{"formula": "Hg₂TaVS₄", "sg": "R3m", "xc": "DFT (PBEsol)", "volume of the unit cell (hexagonal axes) [Å³]": 472.6, "number of formula units Z": 3, "volume per atom [Å³]": 19.69}
{"formula": "BiScS₃", "sg": "R3c", "xc": "r²SCAN+rVV10", "volume of the unit cell (hexagonal axes) [Å³]": 709.8, "number of formula units Z": 6}